Calculated properties

With HSE06 hybrid DFT, we obtain for Hf4N3 [C2/m, No. 12] an electronic density of states near the Fermi level (within about 0.2 eV) of 0.295 states/eV per atom.
Calculations on Ni3B [R-3c, No. 167] (on the lattice of Ni3C) with r2SCAN meta-GGA yield an electronic density of states near the Fermi level (within about 0.2 eV) of 0.429 states/eV per atom.